crystal, symmetry, method, remark, result, observed
NaNbF5, "C2/c, no. 15", r2SCAN, -, energy above hull 54 meV/atom; cohesive energy 4.91 eV/atom; density 3.20 g/cm³, -
Sr2CuFeO3S, P4/nmm, r2SCAN, -, energy above hull 0.0 meV/atom; cohesive energy 5.07 eV/atom; density 5.26 g/cm³, -
CsTiI2Cl, "Cmcm, no. 63", r2SCAN+U+rVV10, -, energy above hull 0.0 meV/atom; density 4.31 g/cm³; formation energy with spin-orbit coupling -1.604 eV/atom, -
C33H33Fe3MoO3P3, "R3, no. 146", r2SCAN+rVV10, -, energy above hull 258 meV/atom; cohesive energy 4.94 eV/atom; density 1.86 g/cm³, -
TlCaBiO4, "Imma, no. 74", r2SCAN, -, energy above hull 103 meV/atom; cohesive energy 4.13 eV/atom; density 7.40 g/cm³; formation energy with spin-orbit coupling -1.496 eV/atom, -
Pr5As2O10Cl, "C2/m, no. 12", r2SCAN, 4f levels left out, energy above hull 0.0 meV/atom; density 5.90 g/cm³, -
Na3Eu3Bi2Sb, "P-62m, no. 189", r2SCAN+rVV10, -, energy above hull 2 meV/atom; cohesive energy 2.95 eV/atom; density 6.31 g/cm³; formation energy with spin-orbit coupling -0.885 eV/atom, -
PbBAsS4, "P2_1, no. 4", r2SCAN+rVV10, -, energy above hull 12 meV/atom; cohesive energy 3.98 eV/atom; density 4.42 g/cm³; formation energy with spin-orbit coupling -0.414 eV/atom, -
K2GeF4, Cmcm, r2SCAN, -, energy above hull 82 meV/atom; cohesive energy 3.98 eV/atom; density 2.87 g/cm³, -
RbCdSbS3, "P2_1/m, no. 11", r2SCAN+rVV10, -, energy above hull 63 meV/atom; cohesive energy 3.14 eV/atom; density 3.88 g/cm³; formation energy with spin-orbit coupling -0.775 eV/atom, -
RbCrP2Se5S2, C2, r2SCAN+rVV10, -, energy above hull 1 meV/atom; cohesive energy 3.43 eV/atom; density 3.76 g/cm³, -
KCuSeBr6, C2, r2SCAN+rVV10, -, energy above hull 109 meV/atom; cohesive energy 2.41 eV/atom; density 3.93 g/cm³, -
SmNpN2Te, P21/m, r2SCAN, 4f levels left out, energy above hull 0.0 meV/atom; density 8.49 g/cm³; net moment without 4f moments 2 μB per formula unit, -
Rb2PbPuSe4, "P2/m, no. 10", r2SCAN+rVV10, -, energy above hull 0.0 meV/atom; cohesive energy 3.78 eV/atom; density 6.08 g/cm³; formation energy with spin-orbit coupling -1.348 eV/atom, -
Cs2CuAuF8, "Immm, no. 71", r2SCAN+U, -, energy above hull 35 meV/atom; density 5.26 g/cm³; formation energy with spin-orbit coupling -2.052 eV/atom, -
Tl3Sr2US6, "C2/m, no. 12", r2SCAN+rVV10, -, energy above hull 0.0 meV/atom; cohesive energy 4.45 eV/atom; density 6.07 g/cm³; formation energy with spin-orbit coupling -1.473 eV/atom, -
TlCr2RhO8, "P-3m1, no. 164", r2SCAN, -, energy above hull 33 meV/atom; cohesive energy 4.63 eV/atom; density 4.72 g/cm³; formation energy with spin-orbit coupling -1.509 eV/atom, -
Na2MnSe2, "Ibam, no. 72", r2SCAN+rVV10, -, energy above hull 0.0 meV/atom; cohesive energy 3.40 eV/atom; density 3.66 g/cm³, -
CsSrHF2, "P4/mmm, no. 123", r2SCAN, -, energy above hull 40 meV/atom; cohesive energy 3.92 eV/atom; density 3.94 g/cm³, -
Na10SrSn12, I-43m, r2SCAN, -, energy above hull 0.0 meV/atom; cohesive energy 2.58 eV/atom; density 4.05 g/cm³; formation energy with spin-orbit coupling -0.329 eV/atom, -
CsUIrS3, "Cmcm, no. 63", r2SCAN+rVV10, -, energy above hull 96 meV/atom; cohesive energy 5.23 eV/atom; density 7.43 g/cm³; formation energy with spin-orbit coupling -1.307 eV/atom, -
Rb3(O2)2F, "Immm, no. 71", r2SCAN, -, energy above hull 27 meV/atom; cohesive energy 3.20 eV/atom; density 3.40 g/cm³, -
CaS, "P6_3/mmc, no. 194", r2SCAN, -, energy above hull 96 meV/atom; cohesive energy 4.88 eV/atom; density 2.56 g/cm³, "CaS (Fm-3m): cohesive energy 222 kcal/mol (six-coordinate structure); CaS (cubic, Fm-3m): density 2.6 g/cm³"
Bi16O25, I-42m, r2SCAN, -, energy above hull 45 meV/atom; cohesive energy 3.84 eV/atom; density 9.10 g/cm³; formation energy with spin-orbit coupling -1.043 eV/atom, -